First-principles data

Ba2FeTaO6 [Fm-3m], at 600 K / r2SCAN+U / median phonon mean free path for heat conduction 6.1 nm / median velocity of the phonons responsible for heat conduction 2.8 km s⁻¹ / median phonon scattering time for heat-carrying modes 3.1 ps
ZrₓTa₁₋ₓC (x = 0.233) [Fm3̄m], random substitutional alloy / r2SCAN / average zirconium–carbon nearest-neighbour (NN) separation 2.29 angstrom / average tantalum–carbon nearest-neighbour (NN) separation 2.25 angstrom
InₓAl₁₋ₓP (x = 0.75)/InAs₁₋ₓPₓ (x = 0.9375) interface, pseudomorphic on In₀.₈₇₅Al₀.₁₂₅P(001) / HSE06 with spin–orbit coupling / conduction band discontinuity ΔEc (positive if higher in InAs₀.₀₆₂₅P₀.₉₃₇₅) -0.367 eV / valence band discontinuity ΔEv (positive if higher in In₀.₇₅Al₀.₂₅P) -0.179 eV / calculated Eg(In₀.₇₅Al₀.₂₅P) 1.868 eV / calculated Eg(InAs₀.₀₆₂₅P₀.₉₃₇₅) 1.321 eV
MnP-type iron monoarsenide [Pnma] / r2SCAN / volume-normalized absorption cross section of a small nanosphere in water (400–700 nm) 11 μm²/μm³ / volume-normalized absorption cross section of a small nanosphere in water (700–1350 nm) 3.3 μm²/μm³
AtS [P1̄] / PET-MAD-S 1.6+D3(BJ) (machine-learned potential) / lowest zone-centre optic mode frequency (negative when imaginary) 52.70 cm⁻¹
BaIn₂P₂ [P2₁/m], electrons in the conduction band / r2SCAN with spin–orbit coupling (remark: The undoped crystal's own electrons and holes change the coefficient by 10 μV/K or more up to 10¹⁸ per cm³ at 900 K, and the second set's often at heavier doping and lower temperature too. Those values hang on the gap, and on giving electrons and holes the same relaxation time. r2SCAN usually makes a gap too narrow. HSE06 gives these bands a gap of 0.96 eV) / Seebeck coefficient at 300 K and a carrier concentration of 1e+18 cm⁻³ -400 μV K⁻¹ / Seebeck coefficient at 300 K and a carrier concentration of 1e+19 cm⁻³ -208 μV K⁻¹ / Seebeck coefficient at 300 K and a carrier concentration of 1e+20 cm⁻³ -69 μV K⁻¹
rock-salt barium polonide / r2SCAN / modulus of elasticity in shear 16 GPa / elastic modulus (E) 41 GPa
lacunar spinel GaSe₈V₄ [F4̄3m] / PBE+D3 / ΔEf -0.73 eV/atom
BiGeKTe₃ [P3m1] / r2SCAN+rVV10 / electron effective mass in the ab plane 0.18 m_0 / c-axis electron effective mass 14 m_0
Ca₇Mg [Fm3̄m] / r2SCAN / average Bader charge of Mg -1.72 e
BaPt2P3 [P21/c], C on P's site, site 4e at 0.46 0.15 0.17 / r2SCAN with HSE06 band edges (remark: further charges may be stable) / (+/−) transition level above the valence band 0.34 eV / (+/−) transition level below the conduction band 0.13 eV
beryllium monosulfide [P6₃mc] / r2SCAN / strongest IR peak position 564 cm⁻¹ / absolute infrared intensity of the most intense band 762 km/mol / infrared intensity sum 1153 km/mol / highest polar LO phonon frequency 674 cm⁻¹
Ag₂GeHgS₂Te₂ [C2], electrons in the conduction band / HSE06 with spin–orbit coupling / Seebeck coefficient at 600 K and a carrier concentration of 1e+18 cm⁻³ -324 μV K⁻¹ / Seebeck coefficient at 600 K and a carrier concentration of 1e+19 cm⁻³ -150 μV K⁻¹ / Seebeck coefficient at 600 K and a carrier concentration of 1e+20 cm⁻³ -83 μV K⁻¹
Y6PtO12 [R-3] / HSE06 / calculated VBM–CBM gap 0.79 eV
CuIn₅Sc [P4/mmm] / r2SCAN / real permittivity ε′ at 633 nm -12 / dielectric loss factor ε″ at 633 nm wavelength 29
rock-salt mercury oxide / HSE06+D3(BJ) (remark: doubtful: it includes the strain energy of another functional's geometry) / relative energy vs. the Pnma polymorph 138.5 meV/atom